Compound & Space group & Functional & Result \\
\hline
LuCu$_{2}$Tl & Fm$\bar{3}$m, No. 225 & vdW-DF-cx & unit cell volume 276.4 Å³; number of atoms in the cell 16 \\
ZrSi$_{3}$C$_{2}$Ge$_{2}$ & P3m1, No. 156 & PBEsol & unit cell volume 119.3 Å³; number of atoms in the cell 8; volume per atom 14.91 Å³ \\
CuAuBe4 & F-43m & r2SCAN & unit cell volume 235.4 Å³; number of formula units Z 4 \\
Al5SbAs4 & Immm & r2SCAN & unit cell volume 384.7 Å³; number of formula units Z 2 \\
Ga7NP3As3 & R3m & MACE-MPA-0 (machine-learned potential) & unit cell volume (hexagonal axes) 871.7 Å³; number of formula units Z 3 \\
IrCo$_{4}$ & C2/m, No. 12 & PBEsol & unit cell volume 111.8 Å³; number of atoms in the cell 10 \\
alpha-Mg$_{2}$P$_{2}$O$_{7}$ & - & r2SCAN & unit cell volume 478.7 Å³; number of atoms in the cell 44 \\
Ti$_{4}$CN & Cmmm, No. 65 & MACE-MPA-0 (machine-learned potential) & unit cell volume (Z = 2) 152.2 Å³ \\